Calculated properties

Calculations on Pu3PaBa4O12 (C2/m) with DFT-r2SCAN yield an energy above the convex hull of 14 meV atom⁻¹, an atomization energy per atom of 6.33 eV/atom, a N(EF) of 0.24 per eV per atom, a bare Sommerfeld coefficient of 11.6 mJ/(mol K²), a crystallographic density Dx of 8.22 g/cm^3 and a ΔEf with SOC of -3.425 eV/atom.
With DFT-r2SCAN, we obtain for Sc8Ge3BiTe4 (R-3m) an energy above the convex hull of 19 meV atom⁻¹, an atomization energy per atom of 4.61 eV/atom, a N(EF) of 0.21 per eV per atom, a bare Sommerfeld coefficient of 7.7 mJ/(mol K²), a crystallographic density Dx of 5.57 g/cm^3 and a ΔEf with SOC of -1.156 eV/atom.
With DFT-r2SCAN, we obtain for Ru6Th2C5 (P4/mbm) an energy above the convex hull of 0.0 meV atom⁻¹, an atomization energy per atom of 7.01 eV/atom, a N(EF) of 0.51 per eV per atom, a bare Sommerfeld coefficient of 15.6 mJ/(mol K²), a crystallographic density Dx of 10.84 g/cm^3 and a ΔEf with SOC of -0.259 eV/atom.
With DFT-r2SCAN, we obtain for La2NiGe3 (Pmm2) an energy above the convex hull of 37 meV atom⁻¹, an atomization energy per atom of 4.87 eV/atom, a N(EF) of 0.37 per eV per atom, a bare Sommerfeld coefficient of 5.28 mJ/(mol K²) and a crystallographic density Dx of 6.88 g/cm^3.
With DFT-r2SCAN, we obtain for W6Mo5Mn (P-1) an energy above the convex hull of 48 meV atom⁻¹, an atomization energy per atom of 6.56 eV/atom, a N(EF) of 0.51 per eV per atom, a bare Sommerfeld coefficient of 14.5 mJ/(mol K²), a crystallographic density Dx of 14.52 g/cm^3 and a ΔEf with SOC of 0.049 eV/atom.
With DFT-r2SCAN, we obtain for Nb2ScC2 (C2/c) an energy above the convex hull of 57 meV atom⁻¹, an atomization energy per atom of 7.07 eV/atom, a N(EF) of 0.37 per eV per atom, a bare Sommerfeld coefficient of 4.30 mJ/(mol K²) and a crystallographic density Dx of 6.13 g/cm^3.
Calculations on TaCoSe4 (Pmn21) with r²SCAN+rVV10 yield an energy above the convex hull of 0.0 meV atom⁻¹, an atomization energy per atom of 4.69 eV/atom, a N(EF) of 0.12 per eV per atom, a bare Sommerfeld coefficient of 1.74 mJ/(mol K²), a crystallographic density Dx of 7.36 g/cm^3 and a ΔEf with SOC of -0.669 eV/atom.
With DFT-r2SCAN, we obtain for Ir6LaSi4 (P-6m2) an energy above the convex hull of 0.0 meV atom⁻¹, an atomization energy per atom of 6.83 eV/atom, a N(EF) of 0.28 per eV per atom, a bare Sommerfeld coefficient of 7.2 mJ/(mol K²), a crystallographic density Dx of 14.13 g/cm^3 and a ΔEf with SOC of -0.863 eV/atom.
With DFT-r2SCAN, we obtain for BiGa5In5 (P-6m2) an energy above the convex hull of 104 meV atom⁻¹, an atomization energy per atom of 2.50 eV/atom, a N(EF) of 0.28 per eV per atom, a bare Sommerfeld coefficient of 7.2 mJ/(mol K²), a crystallographic density Dx of 7.08 g/cm^3 and a ΔEf with SOC of 0.089 eV/atom.
Calculations on IrCoMg2As2 (Ibam) with DFT-r2SCAN yield an energy above the convex hull of 131 meV atom⁻¹, an atomization energy per atom of 3.92 eV/atom, a N(EF) of 0.32 per eV per atom, a bare Sommerfeld coefficient of 4.50 mJ/(mol K²), a crystallographic density Dx of 7.62 g/cm^3 and a ΔEf with SOC of -0.407 eV/atom.
Calculations on Nb7O13 (P-1) with DFT-r2SCAN yield an energy above the convex hull of 63 meV atom⁻¹, an atomization energy per atom of 6.78 eV/atom, a N(EF) of 0.13 per eV per atom, a bare Sommerfeld coefficient of 6.2 mJ/(mol K²) and a crystallographic density Dx of 6.02 g/cm^3.
With DFT-r2SCAN, we obtain for Pd5Rh4Fe4 (I4/m) an energy above the convex hull of 75 meV atom⁻¹, an atomization energy per atom of 4.78 eV/atom, a N(EF) of 0.67 per eV per atom, a bare Sommerfeld coefficient of 20.5 mJ/(mol K²) and a crystallographic density Dx of 10.65 g/cm^3.
With DFT-r2SCAN, we obtain for SnAuCoSe3 (Cmcm) an energy above the convex hull of 90 meV atom⁻¹, an atomization energy per atom of 3.40 eV/atom, a N(EF) of 0.28 per eV per atom, a bare Sommerfeld coefficient of 3.96 mJ/(mol K²), a crystallographic density Dx of 7.79 g/cm^3 and a ΔEf with SOC of -0.231 eV/atom.
With DFT-r2SCAN, we obtain for MnMgSc2 (P4/mmm) an energy above the convex hull of 3 meV atom⁻¹, an atomization energy per atom of 3.32 eV/atom, a N(EF) of 0.92 per eV per atom, a bare Sommerfeld coefficient of 8.64 mJ/(mol K²) and a crystallographic density Dx of 3.28 g/cm^3.
With DFT-r2SCAN, we obtain for Ru5CrTa6 (Cmmm) an energy above the convex hull of 52 meV atom⁻¹, an atomization energy per atom of 7.22 eV/atom, a N(EF) of 0.87 per eV per atom, a bare Sommerfeld coefficient of 24.6 mJ/(mol K²), a crystallographic density Dx of 14.66 g/cm^3 and a ΔEf with SOC of -0.341 eV/atom.
Calculations on TiPdS2 (R-3m) with DFT-r2SCAN yield an energy above the convex hull of 103 meV atom⁻¹, an atomization energy per atom of 4.73 eV/atom, a N(EF) of 0.49 per eV per atom, a bare Sommerfeld coefficient of 4.64 mJ/(mol K²) and a crystallographic density Dx of 4.95 g/cm^3.